Within r²SCAN, a dilute Cu solute in Ir3Ge7 in Im-3m (remark: it replaces Ge) is found to have a solution enthalpy at the solid solubility limit of -0.11 eV and a misfit volume ΔV of -1.4 Å³ per solute atom.
Within r²SCAN, Cu in dilute solid solution in hexagonal CoRu7 intermetallic in P-6m2 (remark: it replaces Co) is found to have a solution enthalpy at the solid solubility limit of 0.49 eV and a misfit volume ΔV of 1.2 Å³ per solute atom.